Compound  Symmetry  Case  Method  Remark  Result  experimental value
Sc0.9Zr0.1O1.55/Si insulator-semiconductor interface  -  -  r2SCAN with hybrid band edges  a learned potential made the glass; this method failed its lab check  barrier height for electrons going from Si to Sc0.9Zr0.1O1.55 1.635 eV; barrier height for holes going from Si to Sc0.9Zr0.1O1.55 3.072 eV  -
face-centered cubic Au(111)/rhombohedral RbLuS2(0001) interface  -  -  r2SCAN+rVV10  -  shortest interfacial contact distance 3.42 Å; interface dipole Δ 3.59 eV  -
Fe8Co3Pt2Ni3  Amm2  under biaxial strain of +1.6% in the (100) plane, other dimensions fixed  GGA-PBEsol  -  computed electronic band gap 0.00 eV  -
IrB  Cmcm  +3% biaxial strain parallel to (010)  HSE  -  cell volume per atom 11.6 A^3/atom  -
Ti8Mo2Fe  C2/m  -  r²SCAN  -  titanium 3d occupation number per atom 2.9; mean energy of the filled titanium 3d states measured from the Fermi level -1.53 eV; molybdenum 4d occupation number per atom 5.5; mean energy of the filled molybdenum 4d states measured from the Fermi level -1.87 eV; iron 3d occupation number per atom 6.9; mean energy of the filled iron 3d states measured from the Fermi level -2.04 eV  -
RhPt2Zn  Cmmm  -  r²SCAN  -  bare conduction-electron plasma energy E_p 7.18 eV; minimum unscreened plasma energy over polarizations 6.39 eV; −ε′/ε″ (633 nm) 0.81; absorptance averaged over the solar spectrum in the opaque limit 25 %; daylight transmission at 10 nm thickness 21 %; hyperbolic bandwidth 0.00 eV  -
rhombohedral TlBiTe2(10-14)/cubic K2PdCl6(110) interface  -  -  r2SCAN+rVV10  -  ideal work of separation 0.27 J m-2; shortest interfacial contact distance 2.91 Å; interface dipole Δ -1.42 eV  -
Sr2Ni5Ge4  Fmmm  -  r²SCAN  -  resistivity × MFP, worst axis 19.2 ×10⁻¹⁶ Ω m²  -
CaYCu4Si4  P4/mmm  -  r²SCAN  -  V_zz(Cu) -0.92 ×10²¹ V/m²; electric field gradient asymmetry η at the copper nucleus 0.44; magnitude of the Cu quadrupole coupling constant 4.87 MHz; frequency of the uppermost Cu NQR line 2.51 MHz  -
NbNiRhCu  I-4m2  -  r²SCAN  -  magnitude of the Cu quadrupole coupling constant 17.3 MHz; frequency of the uppermost Cu NQR line 8.66 MHz  -
Mg2MnAsO6  P1  -  r2SCAN+U  -  stiffness coefficient c45 -1.8 GPa; stiffness coefficient c46 6.6 GPa; stiffness coefficient c56 -4.4 GPa  -
fcc Cu(100)/tetragonal Sr2TiO4(001) interface  -  -  r2SCAN+rVV10  -  shortest interfacial contact distance 1.99 Å; interface dipole Δ 2.51 eV  -
Rb4Hg3F12  R-3m  -  r²SCAN  -  magnetic moment 0.00 Bohr magnetons per atom  -
Co3Al4  R-3m  -  r2SCAN + SOC  -  spin magnetization 0.40 T  -
SrZnO2  P3121  -  r²SCAN  -  lowest q = 0 optical phonon frequency ν_opt (minus sign if imaginary) 47.00 cm^-1  -
LaCuTe2  P21/c  neutral Cu vacancy, Cu-rich  r2SCAN+rVV10  -  formation enthalpy 0.11 eV  -
PH4Br  P4/nmm  freestanding sheet, thickness 1 layer  HSE06+D3  -  cleavage energy E_cl 0.46 J m-2  -
In2SnS4  Pnma  -  r²SCAN  -  energy above hull (E_hull) 22 meV per atom; cohesion energy 3.50 eV atom⁻¹; D_calc 4.86 g/cm^3; formation energy with SOC -0.661 eV atom⁻¹  In11Sn5.5S22 (alloy): density 4.99 g/cm³ (single crystal, monoclinic, a = 1563.6 pm cell, X-ray)
FeCo2CuN  P4/mmm  -  r²SCAN  -  Fe 3d partial density of states at the Fermi level per eV per Fe atom 0.98; Co 3d partial density of states at the Fermi level per eV per Co atom 0.65; Cu 3d partial density of states at the Fermi level per eV per Cu atom 0.19; N 2p partial density of states at the Fermi level per eV per N atom 0.14  -
BaAl2S4  I422  at 600 kelvin  r2SCAN+rVV10  -  κ_L along a 1.3 W m-1 K-1; lattice thermal conductivity κ_l in the b direction 1.3 W m-1 K-1; lattice thermal conductivity along [001] 4.8 W m-1 K-1  -
Fr3PtO4  I4/mmm  -  r2SCAN shifted to the HSE06 gap  -  RI (long-wavelength limit) 2.15; high-frequency relative permittivity 4.64; real refractive index (589 nm) 2.63; birefringence Δn at long wavelengths 0.472; optical birefringence at 589 nm 0.676; threshold energy for direct absorption of 1 per micrometer 2.07 eV  -
Y5Ge3  P63/mcm  (0001)-oriented surface, half a plane of Y termination above Y3Ge3  r²SCAN  -  isotropic surface stress f (tensile positive) 0.2 N/m  -
Ba6Pt2Br3Cl  C2/m  -  r2SCAN+rVV10  -  barium 5p occupation number per atom 5.9; mean energy of the filled barium 5p states measured from the Fermi level -14.64 eV; platinum 5d occupation number per atom 9.5; mean energy of the filled platinum 5d states measured from the Fermi level -3.22 eV; bromine 4p occupation number per atom 5.8; mean energy of the filled bromine 4p states measured from the Fermi level -5.89 eV  -
Ba2RhPt3In4  P-4m2  -  r²SCAN  -  total DOS at the Fermi energy calculated with SOC 0.55 per eV per atom  -
CuZnTe2  R3m  -  r2SCAN+rVV10  -  total DOS at the Fermi energy calculated with SOC 0.47 per eV per atom  -
CoCrS2  P-4m2  -  r2SCAN+rVV10  -  average imaginary part of the interband relative permittivity (800–2500 nm) 7.9  -
ScPtAl2  Cmcm  -  r²SCAN  -  stiffness coefficient c44 72.5 GPa; stiffness coefficient c55 101 GPa; stiffness coefficient c66 54.3 GPa  -
YPTeS3  P-1  -  r2SCAN+rVV10 shifted to the HSE06 gap  -  computed offset of the absorption onset above the band gap 0.14 eV; threshold energy for direct absorption of 10 per micrometer 2.78 eV; direct optical absorption coefficient α at λ = 589 nm 3.2 per μm; η_max of an ideal 0.5 μm thick solar cell (direct transitions only) 24.5 %  -
Ca2Rh3IrSb4  P-4m2  -  r²SCAN  -  stiffness coefficient c11 131 GPa; stiffness coefficient c12 72.8 GPa; stiffness coefficient c13 103 GPa; stiffness coefficient c33 170 GPa; stiffness coefficient c44 32.2 GPa  -
In3TeS2  P-3m1  -  r2SCAN+D3(BJ)  -  D_calc 5.935 g/cm^3; ⟨d_NN⟩ 2.768 Å; cell length a 4.010 Å; length of lattice vector c 21.54 Å; mean first-shell distance ⟨R⟩ for the In site 2.866 Å  -
ZrTaC  R3m  constrained to the TiTaC lattice  GGA-PBEsol  -  lowest q = 0 optical phonon frequency ν_opt (minus sign if imaginary) 182.7 cm^-1  -
SrVO3Cl  Pnma  -  r²SCAN  -  vanadium 3d occupation number per atom 2.9; V 3d-band center vs. VBM (occupied states) -3.67 eV; oxygen 2p occupation number per atom 4.8; O 2p-band center vs. VBM (occupied states) -2.57 eV; chlorine 3p occupation number per atom 5.7; Cl 3p-band center vs. VBM (occupied states) -0.83 eV  -